{"compound": "Sc6Se3Si2Sn", "space_group": "C2/m", "method": "DFT (r2SCAN)", "interband ε2 (3 eV)": 9.9, "interband ε2 (5 eV)": 8.1}
{"compound": "Cr8Ru", "space_group": "I4/mmm", "method": "r2SCAN+rVV10", "volume [Å³ per atom]": 12.8}
{"compound": "RuTiW2", "space_group": "Immm", "method": "PET-MAD-S 1.6 (machine-learned potential)", "remark": "without LO-TO splitting", "top optical phonon [cm⁻¹]": 278}
{"compound": "SrAg6In6", "space_group": "Immm", "method": "DFT (r2SCAN)", "interband ε2 (3 eV)": 9.2, "interband ε2 (5 eV)": 3.1}
{"compound": "C6H24Cl6N3Sb", "space_group": "P-1", "method": "r2SCAN+rVV10", "hole mass (at 8° from a) [m_e]": 10}
{"compound": "BiCu2O4", "space_group": "I4_1/a", "method": "DFT (r2SCAN)", "bulk over shear modulus": 3.25, "longitudinal sound speed [km/s]": 5.20, "transverse sound speed [km/s]": 2.43, "mean sound speed [km/s]": 2.74, "Debye temperature [K]": 360, "minimum lattice thermal conductivity [W/(m K)]": 1.1}
{"compound": "Ag2Cl6CsY", "space_group": "R3", "method": "hybrid DFT (HSE06)", "computed band gap [eV]": 3.88}
{"compound": "Br8CsNpRb2", "space_group": "P2/m", "method": "r2SCAN+rVV10", "states at Fermi level with spin-orbit coupling [per eV per atom]": 0.33}
{"compound": "YAl7N8", "space_group": "Cm", "system": "(021) surface, ending in YAl3N4 over N, from the bulk band edges", "method": "DFT (r2SCAN)", "surface electron affinity [eV]": 0.49}
{"compound": "C9H12O5", "space_group": "P2_1", "method": "r2SCAN+rVV10 shifted to the HSE06 gap", "refractive index at 589 nm (at 3° from a)": 1.57, "refractive index at 589 nm (along b)": 1.59, "refractive index at 589 nm (nearly perpendicular to the ab plane)": 1.62}
{"compound": "S3Se3Sn4Zn2", "space_group": "P3m1", "method": "r2SCAN+SOC", "energy of formation [eV per atom]": -0.47}
{"compound": "GaN (110) [F-43m]/SiC (110) [F-43m] heterojunction", "experimental value": "the interface of SiC with GaN: valence band offset = 1.02 eV (in size, on 6H-SiC, type-II)", "method": "hybrid DFT (HSE06)", "valence offset (film less substrate) [eV]": -0.94}
{"compound": "BrIMoO2", "space_group": "Cc", "method": "r2SCAN+rVV10", "energy of formation [eV per atom]": -1.33}
{"compound": "C2GeSc6Si", "space_group": "Fm-3m", "method": "DFT (LDA)", "volume [Å³ per atom]": 16.4}
{"compound": "CeEuF6", "space_group": "Fm-3m", "method": "DFT (r2SCAN)", "magnetisation [T]": 0.43, "spin polarisation at Fermi level [%]": 100}
{"compound": "Au4Mg4Y3", "space_group": "Immm", "method": "DFT (r2SCAN)", "states at Fermi level with spin-orbit coupling [per eV per atom]": 0.66}
{"compound": "Ta2Si", "space_group": "I4/mcm", "system": "+3% biaxial strain in the (001) plane", "method": "vdW-DF3-opt2", "lowest optical phonon at the zone centre (negative if imaginary) [cm⁻¹]": 102.7}
{"compound": "SiGe (110) contacted by Y2C", "method": "DFT (r2SCAN)", "interface energy [J/m²]": -0.32}
{"compound": "NTi2Zr", "space_group": "Cmmm", "method": "DFT (LDA)", "volume [Å³ per atom]": 14.4}
{"compound": "Pd4SiSn", "space_group": "Pnma", "method": "r2SCAN+rVV10", "density [g/cm³]": 10.24, "energy above competing phases [meV/atom]": 10, "cohesive energy [eV/atom]": 4.99, "states at Fermi level [per eV per atom]": 0.19}
{"compound": "BaMn4P4Y", "space_group": "P4/mmm", "method": "hybrid DFT (HSE06)", "computed band gap [eV]": 0.00}
{"compound": "PV3(100)", "space_group": "I-4", "system": "thickness t = 11.6 Å", "method": "DFT-PBEsol", "density of states within about 0.2 eV of the Fermi level [states/eV per atom]": 0.896}
{"compound": "CaAg2Si2", "space_group": "I4/mmm", "method": "r2SCAN with the coupling to phonons", "Sommerfeld coefficient γ in r2SCAN, with any correction for spin-orbit coupling [mJ/(mol K²)]": 3.85}
{"compound": "CMgMnRh2", "space_group": "P4/mmm", "method": "DFT (r2SCAN)", "field gradient Vzz (Mg) [×10²¹ V/m²]": -0.59, "field gradient's asymmetry (Mg)": 0.00, "quadrupole coupling size (Mg) [MHz]": 2.86, "highest NQR line (Mg) [MHz]": 0.859, "field gradient Vzz (Mn) [×10²¹ V/m²]": -12.2, "field gradient's asymmetry (Mn)": 0.00}
{"compound": "2Ha-tantalum diselenide", "system": "Cu substituting for Ta (Cu_Ta), 1/8 substitution", "method": "optB88-vdW", "density of states within about 0.4 eV of the Fermi level [states/eV per atom]": 0.529}
{"compound": "CaCdOS", "space_group": "P6_3mc", "method": "r2SCAN+D4", "volume [Å³ per atom]": 19.3}
{"compound": "AlSc5Zn4", "space_group": "P4/mmm", "method": "DFT (r2SCAN)", "elastic constant C33 [GPa]": 111.5, "elastic constant C44 [GPa]": 79.63, "Poisson's ratio (Hill average)": 0.245, "longitudinal speed of sound in a polycrystal [km/s]": 5.717, "transverse speed of sound in a polycrystal [km/s]": 3.324, "elastic Debye temperature [K]": 414.2}
{"compound": "AlNi12P3", "space_group": "P4/mmm", "system": "(100) in-plane biaxial strain of -1.6%", "method": "DFT-PBEsol", "volume [Å³ per atom]": 10.2}
{"compound": "CsH2P", "space_group": "Imm2", "method": "r2SCAN+rVV10", "energy above hull [meV/atom]": 27, "cohesive energy [eV/atom]": 2.62, "density [g/cm³]": 2.68}
{"compound": "pekovite (B2O8Si2Sr)", "system": "(101) surface plane, outermost layer half a plane of O, subsurface Sr, from the bulk band edges", "method": "hybrid DFT (HSE06)", "surface electron affinity [eV]": 0.38}
{"compound": "CoZn2", "space_group": "Cmcm", "method": "DFT (r2SCAN)", "log moment slope with log volume": 1.35, "hydrostatic bulk modulus [GPa]": 134}
{"compound": "Ag4AuY5", "space_group": "P4/mmm", "method": "DFT (r2SCAN)", "states at the Fermi level [per eV per atom]": 0.55}